{"formula": "YCrI6", "sg": "C2, No. 5", "xc": "r²SCAN+U+rVV10", "atomic volume [Å^3/atom]": 38.6}